Computed values

Within DFT-HSE06, cubic ordered MgZn0.25Cd0.75Ga (No. 215) is found to have a conventional cell volume of 262.6 Å³ and a number of atoms in the cell of 12.
Within DFT-r2SCAN, rhombohedral SrCdHf2O6 (No. 146) is found to have a conventional cell volume (hexagonal axes) of 397.2 Å³ and a number of formula units Z of 3.
rhombohedral Bi3AlTe6 (No. 160) was studied in rVV10, where its volume of the unit cell (hexagonal axes) equals 1023 Å³, its number of formula units Z equals 3 and its volume per atom equals 34.09 Å³.
triclinic KBa15Sr7GdAs16 (No. 1) was studied in r2SCANh, where its cell volume equals 1636 Å³ and its number of formula units Z equals 1.
monoclinic NaSbO2 (No. 14) was studied in DFT-PBE, where its conventional cell volume equals 333.4 Å³, its number of formula units Z equals 4 and its volume per atom equals 20.84 Å³.
Nb2WRuO8 (Pmmm) was studied in DFT-PBEsol, where its conventional cell volume equals 134.1 Å³, its number of formula units Z equals 1 and its volume per atom equals 11.18 Å³.
Within MACE-MPA-0 (a learned potential that was trained on PBE), at its own relaxed structure and not DFT's, CdO (Fm-3m) is found to have a unit cell volume of 108.7 Å³ and a number of atoms in the cell of 8.
Within DFT-PBEsol, orthorhombic LaPdGaAl2 (No. 44) is found to have a conventional cell volume (10 atoms) of 198.5 Å³.
Within r2SCAN+rVV10, tetragonal InAlP2 (No. 112) is found to have a unit cell volume of 364.3 Å³, a number of formula units Z of 4 and a volume per atom of 22.77 Å³.
Within SevenNet-l3i5 (machine-learned potential), Fe6Co2Pt3Ni (Amm2) is found to have a conventional cell volume (Z = 2) of 304.7 Å³ and a volume per atom of 12.70 Å³.
Ta2NiSi2 (C2/m) was studied in DFT-r2SCAN, where its volume of the conventional unit cell (Z = 4) equals 279.4 Å³ and its volume per atom equals 13.97 Å³.
monoclinic InGa5N6 (No. 8) was studied in DFT-PBE, where its conventional cell volume (Z = 2) equals 301.5 Å³.
2H-ZnS was studied in PET-MAD-S 1.6 (machine-learned potential), where its cell volume V (Z = 2) equals 78.45 Å³.
Within r2SCANh, orthorhombic BiSn7O16 (No. 71) is found to have a unit-cell volume (48 atoms) of 592.3 Å³.
Within r2SCAN+rVV10, trigonal TiTaTe4 (No. 164) is found to have a cell volume V (6 atoms) of 164.0 Å³.
tetragonal SnCSi6 (No. 111) was studied in GFN1-xTB (tight binding), where its volume of the conventional unit cell equals 157.8 Å³, its number of atoms in the cell equals 8 and its volume per atom equals 19.72 Å³.
Within DFT-PBEsol, cubic ordered Mg0.75Zn0.25Te (No. 221) is found to have a unit cell volume of 201.6 Å³ and a number of atoms in the cell of 8.
Within r2SCAN+rVV10, HfBeAs (P-6m2) is found to have a unit-cell volume of 43.74 Å³, a number of atoms in the cell of 3 and a volume per atom of 14.58 Å³.
trigonal Ta3NbV2N6 (No. 143) was studied in PET-OMAD-S (machine-learned potential), where its volume of the conventional unit cell equals 127.5 Å³ and its number of formula units Z equals 1.
Within CHGNet 0.3.0 (machine-learned potential), LiNb2O5 (Pnma) is found to have a unit-cell volume (Z = 4) of 448.4 Å³.
monoclinic K2SiO3 (No. 14) was studied in DFT-r2SCAN, where its volume of the conventional unit cell (Z = 12) equals 1200 Å³.
Within rVV10, tetragonal Ta2Pt (No. 140) is found to have a conventional cell volume of 219.4 Å³ and a number of formula units Z of 4.
Within DFT-HSE06, monoclinic ordered In0.6Al0.4Sb (No. 8) is found to have a unit cell volume of 652.1 Å³ and a number of atoms in the cell of 20.
ScAuSe2 (P-3m1) was studied in DFT-r2SCAN, where its unit cell volume (4 atoms) equals 86.35 Å³ and its volume per atom equals 21.59 Å³.
Within DFT-r2SCAN, orthorhombic CrRu3P2 (No. 26) is found to have a cell volume V (12 atoms) of 158.2 Å³ and a volume per atom of 13.18 Å³.
Within r2SCAN+rVV10, monoclinic Cu2PdTe6 (No. 14) is found to have a unit cell volume (18 atoms) of 503.1 Å³ and a volume per atom of 27.95 Å³.
Within r2SCAN+rVV10, BaPt2B2C (I4/mmm) is found to have a unit cell volume of 169.1 Å³ and a number of atoms in the cell of 12.
Within r2SCAN+rVV10, orthorhombic Na2Zn2Al7P9 (No. 44) is found to have a cell volume (Z = 2) of 821.2 Å³ and a volume per atom of 20.53 Å³.
O1-NiO2 was studied in r2SCAN+U+rVV10, where its cell volume equals 28.89 Å³ and its number of atoms in the cell equals 3.
Within r2SCAN+rVV10, rhombohedral Li3Pb2Lu3Te8 (No. 166) is found to have a cell volume V (hexagonal axes) of 1462 Å³ and a number of atoms in the cell of 48.
tetragonal TiRh4Zn2Ga (No. 123) was studied in DFT-PBEsol, where its cell volume V (Z = 1) equals 107.1 Å³.
Within DFT-r2SCAN, hexagonal Al4GeC2 (No. 194) is found to have a conventional cell volume (Z = 2) of 200.2 Å³.